DFT results

chalcopyrite CuAlTe2 was studied in r2SCAN, where its orientationally averaged coefficient of linear thermal expansion αL at room temperature from fully quasiharmonic r²SCAN calculations equals 9.8 10⁻⁶/K and its fraction of the positive contribution to thermal expansion canceled by modes with negative Grüneisen parameters at room temperature (r2SCAN) equals 8 %. As measured, CuAlTe2 (I-42d) has a linear thermal expansion coefficient of 9.13 10⁻⁶/K (chalcopyrite, powder, 298 K, average over directions, (2a+c)/3, X-ray diffraction).

Within r2SCAN, ScV(BO3)2 (space group R-3, rhombohedral) is found to have an orientationally averaged coefficient of linear thermal expansion αL at room temperature from fully quasiharmonic r²SCAN calculations of 5.2 10⁻⁶/K and a fraction of the positive contribution to thermal expansion canceled by modes with negative Grüneisen parameters at room temperature (r2SCAN) of 1 %.

Within r2SCAN, chalcopyrite ZnSiP2 (space group I-42d) is found to have an orientationally averaged coefficient of linear thermal expansion αL at room temperature from fully quasiharmonic r²SCAN calculations of 5.4 10⁻⁶/K and a fraction of the positive contribution to thermal expansion canceled by modes with negative Grüneisen parameters at room temperature (r2SCAN) of 3 %. In the lab, it shows a linear thermal expansion coefficient of 4.4 10⁻⁶/K (chalcopyrite, polycrystal, 298 K).

Within r2SCAN, double perovskite Ba2MnWO6 is found to have an orientationally averaged coefficient of linear thermal expansion αL at room temperature from fully quasiharmonic r²SCAN calculations of 10.5 10⁻⁶/K and a fraction of the positive contribution to thermal expansion canceled by modes with negative Grüneisen parameters at room temperature (r2SCAN) of 0.00 %.